r²SCAN run on Ti₃Pd₅ in #72 finished: volume of the unit cell (32 atoms) = 487.7 Å³
PET-OMat-S (machine-learned potential) run on ordered Mg₀.₅Cd₀.₂₅Hg₀.₂₅Te in #8 finished: unit cell volume (16 atoms) = 568.3 Å³